PaOBr (space group R-3m, No. 166) by r2SCAN+rVV10 → volume 22.2 Å³ per atom
PdCu2Zn3 (space group P4/mmm) by DFT (r2SCAN) → resistivity times mean free path along worst axis 10.1 ×10⁻¹⁶ Ω m²
Zn3Zr2O7 (space group Cmc21, No. 36) by hybrid DFT (HSE06) → calculated band gap 4.50 eV
Cs2VF4 (space group I4/mmm, No. 139), at T = 300 K by r2SCAN+U → frequency below which heat is carried in 100 nm grains (50%) 47 cm-1, frequency below which heat is carried in 100 nm grains (90%) 258 cm-1
TaVCN (space group P-3m1, No. 164) by PET-MAD-S 1.6 (machine-learned potential) → lowest optical phonon at the zone centre (negative if imaginary) 93.26 cm⁻¹
Ca3GeTe4 (space group Pmn21, No. 31) by r2SCAN+rVV10 shifted to the HSE06 gap → calculated onset above band gap 0.00 eV, onset of direct absorption at 10 per μm 2.47 eV, direct absorption at 589 nm 4.7 per μm, efficiency of an ideal solar cell 0.5 μm thick by direct absorption 21.9 %
In3AsTeSe2 (space group Cm), electrons by HSE06 with spin–orbit coupling → highest power factor over relaxation time (300 K) 1.3 ×10¹⁰ W/(m K² s), highest power factor over relaxation time (600 K) 4.6 ×10¹⁰ W/(m K² s), highest power factor over relaxation time (900 K) 12 ×10¹⁰ W/(m K² s)
CsCl-type CoSi (space group Pm-3m, No. 221), (111) surface, terminated by half a layer of Si, with Co beneath by DFT (r2SCAN) → tensile surface stress averaged over directions 3.6 N/m
LiLuPtSn (space group F-43m, No. 216) by SG4 → hole mass (harmonic mean over directions) 0.245 m_e, shear modulus (Hill average) 62.49 GPa, Young's modulus (Hill average) 157.8 GPa, elastic constant C11 161.3 GPa, elastic constant C12 85.44 GPa
NaCl-type LaP, point defect H_i by hybrid DFT (HSE06) → transition level above valence band (+1/0) 0.13 eV, transition level below conduction band (+1/0) 0.00 eV
PdPtB (space group Fdd2, No. 43) by PET-MAD-S 1.6 (machine-learned potential) → energy of formation -0.31 eV per atom
Y6BiSb3Se2 (space group C2/m) by r2SCAN+rVV10 → plasma frequency 3.79 eV, rms Fermi velocity 7.24 ×10⁵ m/s, resistivity times mean free path 25.4 ×10⁻¹⁶ Ω m², lowest plasma frequency 3.69 eV, highest plasma frequency 3.85 eV, resistivity times mean free path along best axis 24.2 ×10⁻¹⁶ Ω m²
MgSc2Se (space group R-3m, No. 166), (11-20) surface, film 5.4 angstroms in thickness by vdW-DF2 (remark: doubtful: it includes the strain energy of another functional's geometry) → surface energy 0.79 J/m²
Mg3(BO3)(OH)2F (space group Pm) by DFT (r2SCAN) → distance to the next valence band 0.05 eV
La2Rh3Au (space group R-3m) by DFT (r2SCAN) → electrons per atom (filled shells, Au 5d) 9.5, band centre from the Fermi level (filled shells, Au 5d) -5.41 eV
Cu2In2Sn (space group C2/c) by DFT (r2SCAN) → bulk modulus 70 GPa
orthorhombic LaTiO3 (space group Pnma, No. 62) by r2SCAN+U → net moment 0.00 μB per atom [observed: LaTiO3 (phase not stated): saturation moment per atom 0.0014 μB (4.2 K, weak ferromagnet)]
Ti2Al3 (space group P4/m, No. 83) by AM05 → calculated band gap 0.00 eV
CaYRhGe2 (space group C2/m, No. 12) by DFT (r2SCAN) → electrons per atom (filled shells, Ge 4p) 3.2, band centre from the Fermi level (filled shells, Ge 4p) -2.64 eV
Ag3In5 (space group Cm, No. 8) by DFT (r2SCAN) → volume 22.3 Å³ per atom
Ba2AuGaP (space group P21/m, No. 11) by r2SCAN+rVV10 → interband ε2 (3 eV) 9.7, interband ε2 (5 eV) 5.9
Ba2Au2Sn (space group C2/c, No. 15) by r2SCAN+rVV10 (remark: doubtful: it includes the strain energy of another functional's geometry) → energy of formation -0.79 eV per atom
sulvanite Cu3NbS4 (space group P-43m, No. 215), point defect H_i by hybrid DFT (HSE06) (remark: further charges may be stable) → transition level above valence band (+1/-1) 1.62 eV, transition level below conduction band (+1/-1) 1.01 eV
Bi2NiAlO6 (space group R3, No. 146) by r2SCAN+U shifted to the HSE06 gap → refractive index at long wavelengths 2.81, electronic permittivity 7.92, refractive index at 589 nm 1.86, birefringence at long wavelengths 0.518, birefringence at 589 nm 0.762, onset of direct absorption at 1 per μm 1.23 eV
anti-CdCl2-type Cs2O, point defect V_Cs by r2SCAN+rVV10 with HSE06 band edges → zero phonon line (electron capture at charge 0) 1.49 eV, relaxation energy (electron capture at charge 0) 0.55 eV, mean phonon energy (electron capture at charge 0) 27 meV, lower bound on the Huang Rhys factor (electron capture at charge 0) 20.1, classical barrier to nonradiative capture (electron capture at charge 0) 0.40 eV, emission peak if radiative (electron capture at charge 0) 0.94 eV
Zr2NiAl2 (space group C2/c, No. 15) by DFT (r2SCAN) → states at the Fermi level 0.87 per eV per atom
TiCoNiGe (space group F-43m, No. 216) by DFT (r2SCAN) → states at the Fermi level 0.43 per eV per atom
CuSn4 (space group P4/nbm, No. 125), (100) surface, film 12.6 angstroms in thickness by PBEsol+D3(BJ) → calculated band gap 0.00 eV
MgTaMn4 (space group F-43m, No. 216) by DFT (r2SCAN) → field gradient Vzz (Mg) -0.08 ×10²¹ V/m², field gradient's asymmetry (Mg) 0.00, quadrupole coupling size (Mg) 0.371 MHz, highest NQR line (Mg) 0.111 MHz, field gradient Vzz (Ta) -6.10 ×10²¹ V/m², field gradient's asymmetry (Ta) 0.00
InAs(100) covered by MoIr3 by r2SCAN with HSE06 band edges (remark: this method failed its lab check) → electron barrier -0.23 eV, hole barrier 0.48 eV
BeO (space group P42/mnm, No. 136), point defect H_i by r2SCAN with HSE06 band edges → zero phonon line (hole capture at charge -1) 5.08 eV, relaxation energy (hole capture at charge -1) 2.28 eV, emission peak if radiative (hole capture at charge -1) 2.80 eV, emission width at 300 K (hole capture at charge -1) 1.09 eV
B-type Sc2O3 (space group C2/m, No. 12), point defect Li_i by r2SCAN with HSE06 band edges (remark: further charges may be stable) → unpaired electrons (charge +1) 0.00, unpaired electrons (charge 0) 1